When Bi2O3(SeO4) in No. 1 is calculated with r2SCAN, the m_e* is 9.00 mₑ.

When NaAlS2 in No. 166 is calculated with PBEsol, the m_e* is 0.41 mₑ.